DFT results

Within DFT (r2SCAN), AlGaAu$_2$Ba (space group P4/nmm) is found to have an imaginary part of the interband dielectric function at 0.5 eV of 75, an imaginary part of the interband dielectric function at 0.75 eV of 52, an imaginary part of the interband dielectric function at 1 eV of 40, an imaginary part of the interband dielectric function at 1.25 eV of 33, an imaginary part of the interband dielectric function at 1.5 eV of 31 and an imaginary part of the interband dielectric function at 2 eV of 16. Ni6Ga8Si (space group R-3) was studied in DFT (r2SCAN), where its imaginary part of the interband dielectric function at 0.5 eV equals 28, its imaginary part of the interband dielectric function at 0.75 eV equals 9.2, its imaginary part of the interband dielectric function at 1 eV equals 12, its imaginary part of the interband dielectric function at 1.25 eV equals 19, its imaginary part of the interband dielectric function at 1.5 eV equals 20 and its imaginary part of the interband dielectric function at 2 eV equals 18. Ga$_2$Ru$_2$Mg (space group P4/mbm) was studied in DFT (r2SCAN), where its imaginary part of the interband dielectric function at 0.5 eV equals 26, its imaginary part of the interband dielectric function at 0.75 eV equals 58, its imaginary part of the interband dielectric function at 1 eV equals 38, its imaginary part of the interband dielectric function at 1.25 eV equals 29, its imaginary part of the interband dielectric function at 1.5 eV equals 24 and its imaginary part of the interband dielectric function at 2 eV equals 14. Within DFT (r2SCAN), SnAg$_2$Y$_3$ (space group Cmmm) is found to have an imaginary part of the interband dielectric function at 3 eV of 11 and an imaginary part of the interband dielectric function at 5 eV of 6.1. Within DFT (r2SCAN), Cu$_{10}$Ni$_2$Y (space group Fmmm) is found to have an imaginary part of the interband dielectric function at 0.5 eV of 126, an imaginary part of the interband dielectric function at 0.75 eV of 63, an imaginary part of the interband dielectric function at 1 eV of 36, an imaginary part of the interband dielectric function at 1.25 eV of 26, an imaginary part of the interband dielectric function at 1.5 eV of 22 and an imaginary part of the interband dielectric function at 2 eV of 17. Within DFT (r2SCAN), Al$_2$Ir$_2$Mg (space group P4/mbm) is found to have an imaginary part of the interband dielectric function at 3 eV of 7.8 and an imaginary part of the interband dielectric function at 5 eV of 9.1. Li(O2)4 (space group R-3m) was studied in r²SCAN+rVV10, where its imaginary part of the interband dielectric function at 3 eV equals 1.9 and its imaginary part of the interband dielectric function at 5 eV equals 0.00. AuBaGe$_2$ (space group Cmcm) was studied in DFT (r2SCAN), where its imaginary part of the interband dielectric function at 3 eV equals 8.9 and its imaginary part of the interband dielectric function at 5 eV equals 10. Within DFT (r2SCAN), CuRhY$_2$ (space group Fm$\bar{3}$m) is found to have an imaginary part of the interband dielectric function at 3 eV of 7.5 and an imaginary part of the interband dielectric function at 5 eV of 11. AgPd$_5$Sc$_3$ (space group P6$_3$/mcm) was studied in DFT (r2SCAN), where its imaginary part of the interband dielectric function at 3 eV equals 15 and its imaginary part of the interband dielectric function at 5 eV equals 8.7. Within DFT (r2SCAN), GaHf$_4$C$_2$ (space group Cmcm) is found to have an imaginary part of the interband dielectric function at 0.5 eV of 24, an imaginary part of the interband dielectric function at 0.75 eV of 29, an imaginary part of the interband dielectric function at 1 eV of 23, an imaginary part of the interband dielectric function at 1.25 eV of 17, an imaginary part of the interband dielectric function at 1.5 eV of 15 and an imaginary part of the interband dielectric function at 2 eV of 14. Within DFT (r2SCAN), Pt$_5$Pd$_2$B$_2$ (space group P$\bar{1}$) is found to have an imaginary part of the interband dielectric function at 3 eV of 10 and an imaginary part of the interband dielectric function at 5 eV of 7.9. Ga$_2$CoSc (space group Pnma) was studied in DFT (r2SCAN), where its imaginary part of the interband dielectric function at 0.5 eV equals 39, its imaginary part of the interband dielectric function at 0.75 eV equals 33, its imaginary part of the interband dielectric function at 1 eV equals 27, its imaginary part of the interband dielectric function at 1.25 eV equals 29, its imaginary part of the interband dielectric function at 1.5 eV equals 25 and its imaginary part of the interband dielectric function at 2 eV equals 23. AgRhSc$_2$ (space group P4/mmm) was studied in DFT (r2SCAN), where its imaginary part of the interband dielectric function at 3 eV equals 9.7 and its imaginary part of the interband dielectric function at 5 eV equals 7.8. Ni2GeTe (space group Pmmn) was studied in DFT (r2SCAN), where its imaginary part of the interband dielectric function at 0.5 eV equals 110, its imaginary part of the interband dielectric function at 0.75 eV equals 67, its imaginary part of the interband dielectric function at 1 eV equals 42, its imaginary part of the interband dielectric function at 1.25 eV equals 32, its imaginary part of the interband dielectric function at 1.5 eV equals 23 and its imaginary part of the interband dielectric function at 2 eV equals 14. Within DFT (r2SCAN), Ga$_2$Ni$_2$Ba (space group Fddd) is found to have an imaginary part of the interband dielectric function at 0.5 eV of 83, an imaginary part of the interband dielectric function at 0.75 eV of 47, an imaginary part of the interband dielectric function at 1 eV of 24, an imaginary part of the interband dielectric function at 1.25 eV of 21, an imaginary part of the interband dielectric function at 1.5 eV of 18 and an imaginary part of the interband dielectric function at 2 eV of 8.7. IrNb$_2$Ti$_3$ (space group Cmmm) was studied in DFT (r2SCAN), where its imaginary part of the interband dielectric function at 0.5 eV equals 115, its imaginary part of the interband dielectric function at 0.75 eV equals 62, its imaginary part of the interband dielectric function at 1 eV equals 41, its imaginary part of the interband dielectric function at 1.25 eV equals 32, its imaginary part of the interband dielectric function at 1.5 eV equals 27 and its imaginary part of the interband dielectric function at 2 eV equals 28. Ag$_{12}$TeO$_7$ (space group R$\bar{3}$) was studied in DFT (r2SCAN), where its imaginary part of the interband dielectric function at 3 eV equals 5.6 and its imaginary part of the interband dielectric function at 5 eV equals 3.9. Sn$_2$Au$_8$Si (space group C2/m) was studied in DFT (r2SCAN), where its imaginary part of the interband dielectric function at 3 eV equals 8.7 and its imaginary part of the interband dielectric function at 5 eV equals 5.4. Sr3MgIn2 (space group Cmmm) was studied in DFT (r2SCAN), where its imaginary part of the interband dielectric function at 3 eV equals 5.3 and its imaginary part of the interband dielectric function at 5 eV equals 3.0. Within DFT (r2SCAN), Ga$_5$Cu$_6$La$_3$ (space group Immm) is found to have an imaginary part of the interband dielectric function at 3 eV of 13 and an imaginary part of the interband dielectric function at 5 eV of 8.8. Within DFT (r2SCAN), CdAgMgY (space group F$\bar{4}$3m) is found to have an imaginary part of the interband dielectric function at 3 eV of 15 and an imaginary part of the interband dielectric function at 5 eV of 6.4. BiSc$_6$Sb$_3$As$_2$ (space group C2/m) was studied in DFT (r2SCAN), where its imaginary part of the interband dielectric function at 3 eV equals 16 and its imaginary part of the interband dielectric function at 5 eV equals 7.7. Within DFT (r2SCAN), Ir$_2$MgB$_2$ (space group Fddd) is found to have an imaginary part of the interband dielectric function at 3 eV of 9.4 and an imaginary part of the interband dielectric function at 5 eV of 9.7. Ti$_6$As$_2$O (space group C2/m) was studied in DFT (r2SCAN), where its imaginary part of the interband dielectric function at 0.5 eV equals 64, its imaginary part of the interband dielectric function at 0.75 eV equals 42, its imaginary part of the interband dielectric function at 1 eV equals 33, its imaginary part of the interband dielectric function at 1.25 eV equals 28, its imaginary part of the interband dielectric function at 1.5 eV equals 25 and its imaginary part of the interband dielectric function at 2 eV equals 23. Within DFT (r2SCAN), SrAg2In2 (space group C2/m) is found to have an imaginary part of the interband dielectric function at 3 eV of 8.0 and an imaginary part of the interband dielectric function at 5 eV of 4.4. Ni4Rh4Zn (space group I4/mmm) was studied in DFT (r2SCAN), where its imaginary part of the interband dielectric function at 0.5 eV equals 84, its imaginary part of the interband dielectric function at 0.75 eV equals 70, its imaginary part of the interband dielectric function at 1 eV equals 63, its imaginary part of the interband dielectric function at 1.25 eV equals 55, its imaginary part of the interband dielectric function at 1.5 eV equals 47 and its imaginary part of the interband dielectric function at 2 eV equals 26. Within DFT (r2SCAN), Ru$_3$Zr$_7$ (space group P6$_3$mc) is found to have an imaginary part of the interband dielectric function at 3 eV of 19 and an imaginary part of the interband dielectric function at 5 eV of 9.1. Cd$_3$AgCa$_4$ (space group R$\bar{3}$m) was studied in DFT (r2SCAN), where its imaginary part of the interband dielectric function at 0.5 eV equals 45, its imaginary part of the interband dielectric function at 0.75 eV equals 9.9, its imaginary part of the interband dielectric function at 1 eV equals 3.7, its imaginary part of the interband dielectric function at 1.25 eV equals 2.5, its imaginary part of the interband dielectric function at 1.5 eV equals 2.5 and its imaginary part of the interband dielectric function at 2 eV equals 4.2. InMgBaGe$_2$ (space group I$\bar{4}$m2) was studied in DFT (r2SCAN), where its imaginary part of the interband dielectric function at 0.5 eV equals 29, its imaginary part of the interband dielectric function at 0.75 eV equals 14, its imaginary part of the interband dielectric function at 1 eV equals 13, its imaginary part of the interband dielectric function at 1.25 eV equals 13, its imaginary part of the interband dielectric function at 1.5 eV equals 14 and its imaginary part of the interband dielectric function at 2 eV equals 19. Zn$_3$Sr (space group Pnma) was studied in DFT (r2SCAN), where its imaginary part of the interband dielectric function at 3 eV equals 7.2 and its imaginary part of the interband dielectric function at 5 eV equals 3.8. ZnPt$_6$Mn (space group P4/mmm) was studied in DFT (r2SCAN), where its imaginary part of the interband dielectric function at 0.5 eV equals 55, its imaginary part of the interband dielectric function at 0.75 eV equals 58, its imaginary part of the interband dielectric function at 1 eV equals 45, its imaginary part of the interband dielectric function at 1.25 eV equals 36, its imaginary part of the interband dielectric function at 1.5 eV equals 30 and its imaginary part of the interband dielectric function at 2 eV equals 23.